Simulation summary

Sr2GdNbO6 in P21/c by r²SCAN → root-mean-square displacement of strontium atoms along a at 298 K 0.088 angstrom, root-mean-square displacement of strontium atoms along b at 298 K 0.089 angstrom, root mean square atomic displacement (Sr, ∥ c, 298 K) 0.090 angstrom, root-mean-square displacement of gadolinium atoms along a at 298 K 0.066 angstrom, root-mean-square displacement of gadolinium atoms along b at 298 K 0.065 angstrom, root mean square atomic displacement (Gd, ∥ c, 298 K) 0.068 angstrom
hexagonal molybdenum diselenide (0001) on top of monoclinic AlGa₃N₄(010) [wurtzite (11-20)] by r²SCAN+rVV10 → work of separation (WoS) 0.39 J/m^2, closest atomic contact across the interface 3.04 angstrom, dipole-induced potential shift at the interface -0.36 eV
WRh4 in I4/mmm by HSE → calculated bandgap 0.00 eV
Cs₂InP₂Rb in Ibam, Cs_Rb center, in the growth environment that most promotes this defect by r²SCAN+rVV10 with HSE06 band edges → defect formation energy of the +2 charge state for EF at the valence band edge 0.96 eV, defect formation energy of the +1 charge state for EF at the valence band edge -0.03 eV, defect formation energy of the 0 charge state for EF at the valence band edge 0.05 eV